First-principles data

## CsCl$_{3}$ (space group R-3m)
r²SCAN+rVV10 results
formation energy relative to the convex hull: 0.0 meV atom⁻¹
cohesive energy: 2.51 eV atom⁻¹
density: 3.24 g/cc

## ZrLa$_{2}$S$_{5}$ (space group Pnma)
r²SCAN results
formation energy relative to the convex hull: 0.0 meV atom⁻¹
cohesive energy: 5.84 eV atom⁻¹
density: 4.95 g/cc
lab value: density 5.05 g/cm³

## TiMn$_{3}$CaSr$_{3}$O$_{12}$ (space group Pma2)
r²SCAN+U results
formation energy relative to the convex hull: 35 meV atom⁻¹
density: 5.31 g/cc

## LaPtO3 (space group Pbcm)
r²SCAN results
formation energy relative to the convex hull: 54 meV atom⁻¹
cohesive energy: 5.81 eV atom⁻¹
density: 8.47 g/cc
DFT+SOC formation energy: -2.198 eV atom⁻¹

## ordered Cs$_{0.5}$Na$_{0.5}$InI$_{4}$ (space group P-3)
r²SCAN+rVV10 results
formation energy relative to the convex hull: 2 meV atom⁻¹
cohesive energy: 2.55 eV atom⁻¹
density: 4.46 g/cc
DFT+SOC formation energy: -0.966 eV atom⁻¹

## Bi$_{2}$Mg$_{2}$Sr (space group I4/mmm)
r²SCAN+rVV10 results
formation energy relative to the convex hull: 95 meV atom⁻¹
cohesive energy: 2.79 eV atom⁻¹
density: 6.01 g/cc
DFT+SOC formation energy: -0.630 eV atom⁻¹

## CaAgAs (space group P63/mmc)
r²SCAN results
formation energy relative to the convex hull: 42 meV atom⁻¹
cohesive energy: 3.47 eV atom⁻¹
density: 5.52 g/cc

## BaSeS$_{3}$ (space group Pnma)
r²SCAN+rVV10 results
formation energy relative to the convex hull: 35 meV atom⁻¹
cohesive energy: 3.85 eV atom⁻¹
density: 3.94 g/cc